Task: estimate the r2SCAN result for rhombohedral Ba6Lu2W3O18 (space group No. 166) (at 600 K).
Answer: phonon frequency below which 50% of the heat is carried for a grain size of 100 nm 65 cm-1 and phonon frequency below which 90% of the heat is carried for a grain size of 100 nm 311 cm-1

Task: estimate the r2SCAN result for trigonal SrAs2O6 (space group No. 162) (at 300 K).
Answer: phonon frequency below which 50% of the heat is carried for a grain size of 100 nm 117 cm-1 and phonon frequency below which 90% of the heat is carried for a grain size of 100 nm 368 cm-1

Q: What does r2SCAN+rVV10 give for monoclinic GaTeS3 (space group No. 14) (at 300 K)?
A: The phonon frequency below which 50% of the heat is carried for a grain size of 100 nm is 38 cm-1 and the phonon frequency below which 90% of the heat is carried for a grain size of 100 nm is 167 cm-1.

Task: estimate the r2SCAN result for cubic TiRhAs (space group No. 216) (at 600 K).
Answer: phonon frequency below which 50% of the heat is carried for a grain size of 100 nm 105 cm-1 and phonon frequency below which 90% of the heat is carried for a grain size of 100 nm 180 cm-1